DFT results

When TiV₂B₄ in #71 is calculated with DFT (r2SCAN), the V NQCC (absolute value) is 2.48 MHz and the highest zero-field quadrupole resonance frequency of the V nuclei is 0.481 MHz.
We ran DFT (r2SCAN) on Hf₂GaAl₃ in #166 and found that its average Bader charge of Hf is 0.88 e, its average Bader charge of Ga is -1.85 e and its average Bader charge of Al is 0.03 e.
When TiIrGe in P-6m2 is calculated with DFT (PBEsol), the stiffness matrix element C13 is 80.80 GPa, the stiffness matrix element C33 is 366.1 GPa, the stiffness matrix element C44 is 62.91 GPa, the polycrystalline Poisson's ratio ν (Hill average) is 0.325, the longitudinal wave speed cL in a polycrystal is 5.258 km/s and the S-wave velocity of the polycrystalline material is 2.679 km/s.
We ran BEEF-vdW on ScTaCoSi₂ in #12 (at 4 gigapascals) and found that its density of electronic states g(E) within roughly 0.2 eV on either side of the Fermi level is 0.661 states/eV per atom.